Simulation summary

* Cd3O2Cl2 in P21/c: r2SCAN hole effective mass mh* at 9° from [001] 1.1 m₀, hole eff. mass (b direction) 1.5 m₀, hole mass 9° off the bc-plane normal 4.0 m₀
* BaIn(BF4)F2 in P1: r2SCAN+rVV10 average phonon frequency of the Ba atoms 97 cm-1, average phonon frequency of the In atoms 79 cm-1, average phonon frequency of the B atoms 902 cm-1, average phonon frequency of the F atoms 302 cm-1
* amorphous Ge40Te32Se28: r2SCAN+rVV10 (remark: a learned potential made the glass) ρ 4.982 g/cc, Young's modulus of elasticity 23.355 GPa, average coordination number 2.790, average bond length 2.553 Å, energy of formation ΔEf -0.049 eV per atom
* La3AlO in Pm-3m, (221) surface: r2SCAN surface energy γ 1.07 J/m2
* MnCu6Zn2 in C2/m: r2SCAN relative change in magnetic moment per unit volumetric strain, (dM/M)/(dV/V) 0.39, bulk modulus B 138 GPa
* NbPtGa in P-6m2: r2SCAN bare Drude plasma energy 3.10 eV, first (lowest) plasmon energy 14.07 eV, fraction of incident sunlight absorbed by an opaque specimen 42 %, daylight transmittance of a 10 nm film 17 %, bandwidth of hyperbolic dispersion 0.00 eV, ⟨ε2^inter⟩ (800–2500 nm) 44
* BaAg10In2 in Fmmm: r2SCAN ρλ figure of merit along the worst transport axis 23.0 ×10⁻¹⁶ Ω m²
* crystalline Nb3Zr gate electrode on a-HfSiO4, with 4.5 interfacial O atoms per nm²: r2SCAN (remark: a learned potential made the glass; this method failed its lab check) effective work function of the metal on the dielectric 3.917 eV